LDA gives HPbSeCl [C2/m, monoclinic] a volume of the unit cell (16 atoms) of 360.0 Å³.
PBE+D3(BJ) gives hexagonal GaTe [P63/mmc] a volume of the unit cell (8 atoms) of 239.3 Å³.
rev-vdW-DF2 predicts that 1T-HfSe2 [P-3m1] has a cell volume V (Z = 1) of 74.67 Å³.
r²SCAN gives DyFe₄Ge₂ [P4₂/mnm, tetragonal] a conventional cell volume of 211.7 Å³ and a number of atoms in the cell of 14.
LDA predicts that ZnGeN₂ [P-6m2, hexagonal] has a unit cell volume of 48.84 Å³ and a number of formula units Z of 1.
GFN1-xTB (tight binding) predicts that SnSiGe2 [Pm] has a volume of the unit cell of 302.8 Å³ and a number of formula units Z of 3.
GGA-PBE predicts that Ga₄NAs₃ [Cmmm, orthorhombic] has a unit-cell volume (16 atoms) of 278.3 Å³.
PET-OMat-S (machine-learned potential) predicts that MnCoSb₂As₂ [Pm, monoclinic] has a unit cell volume (6 atoms) of 108.7 Å³ and a volume per atom of 18.12 Å³.
r²SCAN predicts that SrBiF₇ [P2₁, monoclinic] has a unit-cell volume of 310.0 Å³ and a number of formula units Z of 2.
GGA-PBE gives Hg₂Bi [Fd-3m, cubic] a cell volume V (24 atoms) of 655.7 Å³.
r²SCAN+rVV10 predicts that MgSb₂O₆ [P321, trigonal] has a unit cell volume (27 atoms) of 304.6 Å³ and a volume per atom of 11.28 Å³.
GGA-PBEsol gives RhPt [R-3m, rhombohedral] a cell volume (hexagonal axes) of 86.04 Å³ and a number of atoms in the cell of 6.
BEEF-vdW gives In₂B₂N₃As [Pmm2, orthorhombic] a volume of the unit cell of 111.4 Å³, a number of atoms in the cell of 8 and a volume per atom of 13.92 Å³.
r²SCAN+rVV10 gives MgSe₂ [P6₃/mmc, hexagonal] a cell volume V (Z = 2) of 146.9 Å³.
r²SCAN+D3(BJ) predicts that ZrTa₃Si₄Te₄ [I4mm, tetragonal] has a volume of the conventional unit cell (Z = 2) of 509.1 Å³ and a volume per atom of 21.21 Å³.
r²SCAN+rVV10 predicts that (NH₄)₂PtCl₆ [Fm-3m, cubic] has a cell volume V (68 atoms) of 917.3 Å³ and a volume per atom of 13.49 Å³.
HSE gives Ca₂Nb₂SnGe [Cmcm, orthorhombic] a unit cell volume of 564.9 Å³ and a number of formula units Z of 4.
GGA-PBEsol predicts that L12 ZnPt3 [Pm-3m] has a unit-cell volume of 58.16 Å³ and a number of atoms in the cell of 4.
GAM gives zinc-blende ZnPo a unit cell volume of 287.3 Å³, a number of formula units Z of 4 and a volume per atom of 35.91 Å³.
LDA gives In₂Ga₂AsP₂Sb [P2, monoclinic] a cell volume V of 198.8 Å³ and a number of formula units Z of 1.
r²SCAN+rVV10 gives Rb2NaScSb2 [Ibam] a conventional cell volume (24 atoms) of 871.0 Å³.
r²SCAN0 predicts that BaNd2CuO5 [P4/mbm] has a volume of the unit cell of 259.7 Å³ and a number of atoms in the cell of 18.
HSE gives Sr₂IrH₅ [I4mm, tetragonal] a unit cell volume of 222.5 Å³ and a number of formula units Z of 2.
LAK predicts that Be₁₃Al₂Si₁₃P₂₈ [P1, triclinic] has a unit cell volume (56 atoms) of 963.8 Å³.